DFT results

r2SCAN+U run on NaV2F6 (space group Pc) (remark: the magnetic order is undecided) finished: highest magnetic moment on any atom = 1.88 μ_B, magnetisation μ_0M = 0.50 T, energy of the lowest non-ferromagnetic order relative to the ferromagnetic state = 1 meV per magnetic atom
PBE run on chromium thiobromide (space group Pmmn) finished: ρ = 3.52 g cm⁻³, decomposition energy (negative if stable) = -6 meV/atom, cohesive energy of the solid = 3.63 eV per atom; vs measured: density = 4.148 g/cm³ (single crystal, 100 K, single-crystal XRD)
r2SCAN run on ScHf2Ti5N8 (space group I4/mmm) finished: net magnetization = 0.00 Bohr magnetons per atom
r2SCAN run on P2S (space group Imm2), temperature: 300 finished: largest principal value of the r2SCAN BTE lattice thermal conductivity tensor at 300 K = 11.40 W m⁻¹ K⁻¹, lattice thermal conductivity along the least conductive direction at 300 K (r2SCAN) = 3.22 W m⁻¹ K⁻¹, κ_L,max/κ_L,min (r2SCAN, 300 K) = 3.5, isotropic average of the lattice thermal conductivity tensor at 300 K without isotopic disorder (phonon Boltzmann equation, r2SCAN meta-GGA) = 6.54 W m⁻¹ K⁻¹, mean relative phonon linewidth at 300 K (r2SCAN) = 0.9 %, off-diagonal share of the lattice thermal conductivity at 300 K from r2SCAN Boltzmann transport = 2 %
PBEsol run on wurtzite germanium carbide (space group P63mc), at 4.5 GPa finished: computed VBM–CBM gap = 2.29 eV
r2SCAN run on tetragonal BIT finished: enthalpy of formation = -2.23 eV per atom
r2SCAN run on PtAlSi (space group Pnma) finished: enthalpy of formation = -0.58 eV per atom
r2SCAN run on LiLuSn (space group F-43m) finished: ρ = 7.44 g cm⁻³, cohesive energy of the solid = 3.49 eV per atom, electronic density of states at the Fermi level N(E_F) = 0.121 per eV per atom